Calculated properties

MoSTe/MoSSe van der Waals heterostructure | r²SCAN+rVV10 | interface binding energy 17.85 meV Å⁻² | interlayer spacing 3.707 Å | interface dipole Δ -0.089 eV
SnSe/PtTeSe van der Waals heterostructure | r²SCAN+rVV10 | interface binding energy 22.4 meV Å⁻² | interlayer spacing 3.14 Å | interface dipole Δ -0.443 eV
Mo0.5W0.5Te2 on PtTeSe | r²SCAN+rVV10 | interface binding energy 16.84 meV Å⁻² | interlayer spacing 3.579 Å | interface dipole Δ -0.331 eV
In2Se3-oct/Sb2Te2Se van der Waals heterostructure | r²SCAN+rVV10 (remark: unreliable, as it has next to no gap) | interface binding energy 16.24 meV Å⁻² | interlayer spacing 3.444 Å | interface dipole Δ 0.828 eV